First-principles data

With r²SCAN+U, we obtain for Fe2Ba2O5 (space group P2_1/m) a density of 4.72 g/cm^3.
With r2SCAN, we obtain for Ru2LaBaO6 (space group R32) a density of 7.51 g/cm^3, a cohesive energy of 5.74 eV per atom and a DOS(EF) of 0.392 per eV per atom.
With PBE, we obtain for VC2 (space group P6/mmm) (no spin) a density of 5.02 g/cm^3, a cohesive energy of 6.29 eV per atom and a DOS(EF) of 0.49 per eV per atom.
With r2SCAN, we obtain for LuAsO4 (space group I4_1/amd) a density of 6.91 g/cm^3, a signed distance to the hull of all other phases (positive above) of -207 meV/atom and a cohesive energy of 5.67 eV per atom.
Calculations on EuSe2 (space group I4/mcm) with r2SCAN yield a density of 6.57 g/cm^3, a cohesive energy of 3.97 eV per atom and a DOS(EF) of 0.14 per eV per atom.
With r²SCAN+U, we obtain for VCsF4 (space group P4/mbm) a density of 4.35 g/cm^3 and a signed distance to the hull of all other phases (positive above) of -16 meV/atom.
With r2SCAN, we obtain for ScTi3N4 (space group Pm-3m) a density of 5.13 g/cm^3, a signed distance to the hull of all other phases (positive above) of 34 meV/atom, a cohesive energy of 6.62 eV per atom and a DOS(EF) of 0.39 per eV per atom.
With r²SCAN+rVV10, we obtain for Bi2NF3 (space group C2) (no spin) a density of 8.45 g/cm^3 and a cohesive energy of 3.63 eV per atom.
Calculations on AlGaTe2 (space group I4/mcm) with r2SCAN yield a density of 5.04 g/cm^3 and a cohesive energy of 3.08 eV per atom.
Calculations on Rb3VF5 (space group P63/mcm) with r²SCAN+U yield a density of 4.16 g/cm^3 and a signed distance to the hull of all other phases (positive above) of 116 meV/atom.
Calculations on CaC2 (space group I4/mmm) with r2SCAN yield a density of 2.23 g/cm^3, a signed distance to the hull of all other phases (positive above) of 94 meV/atom and a cohesive energy of 5.91 eV per atom. In experiments on it, the density is 2.22 g/cm³ (tetragonal, 298 K).
With r2SCAN, we obtain for NdNi2As2 (space group P4/nmm) a density of 8.28 g/cm^3, a signed distance to the hull of all other phases (positive above) of -7 meV/atom and a DOS(EF) of 0.35 per eV per atom.
With r2SCAN, we obtain for Na4AsH (space group Cmc2_1) a density of 2.25 g/cm^3 and a cohesive energy of 2.01 eV per atom.
With PBEsol, we obtain for ZnLa (space group Pm-3m) a density of 6.761 g/cm^3, an avg. NN distance rNN of 3.194 Å, a cell parameter a of 3.688 Å and an average nearest-neighbor distance at the 8-coordinate La site of 3.194 Å. In the lab, it shows a = 3.75 Å (B2 (CsCl type)).
With PBE, we obtain for SnTh2 (space group P6_3/mmc) a density of 10.71 g/cm^3, a signed distance to the hull of all other phases (positive above) of 47 meV/atom, a cohesive energy of 5.64 eV per atom and a DOS(EF) of 0.69 per eV per atom.
With r²SCAN+U, we obtain for rhombohedral La2NiMnO6 (space group R-3) a density of 6.95 g/cm^3 and a signed distance to the hull of all other phases (positive above) of -48 meV/atom.
With r2SCAN, we obtain for TiPtZn2 (space group F-43m) a density of 10.67 g/cm^3, a signed distance to the hull of all other phases (positive above) of 10 meV/atom, a cohesive energy of 3.93 eV per atom and a DOS(EF) of 0.38 per eV per atom.
Calculations on WSnO4 (space group P2_1/c) with r²SCAN+rVV10 yield a density of 6.47 g/cm^3 and a cohesive energy of 5.88 eV per atom.
With r2SCAN, we obtain for Rh2Ca2H5 (space group P4/mmm) a density of 5.19 g/cm^3, a signed distance to the hull of all other phases (positive above) of 8 meV/atom, a cohesive energy of 3.61 eV per atom and a DOS(EF) of 0.20 per eV per atom.
Calculations on PbBi2Te2 (space group R-3m) with r²SCAN+rVV10 yield a density of 8.71 g/cm^3, a signed distance to the hull of all other phases (positive above) of 165 meV/atom, a cohesive energy of 2.77 eV per atom and a DOS(EF) of 0.74 per eV per atom.
With r2SCAN, we obtain for PtGeSb (space group P2_1/c) a density of 10.48 g/cm^3, a cohesive energy of 4.50 eV per atom and a DOS(EF) of 0.019 per eV per atom.
With r2SCAN, we obtain for GdPt2Si2 (space group P4/nmm) a density of 11.57 g/cm^3, a signed distance to the hull of all other phases (positive above) of -77 meV/atom, a cohesive energy of 6.10 eV per atom and a DOS(EF) of 0.44 per eV per atom.
With r2SCAN, we obtain for WHfSi2 (space group Pmc21) a density of 11.27 g/cm^3, an avg. NN distance rNN of 2.524 Å, a cell parameter a of 3.986 Å, a lattice parameter b of 4.942 Å, a c-axis length of 6.261 Å and an average nearest-neighbor distance at the 7-coordinate Hf site of 2.658 Å.
Calculations on vacancy-ordered double perovskite TiCs2Br6 with rev-vdW-DF2 yield a density of 4.38 g/cm^3 and a signed distance to the hull of all other phases (positive above) of -75 meV/atom.